Computed values

[rVV10+SOC] AlGaPoS4 (space group I-4, No. 82): bulk modulus = 24 GPa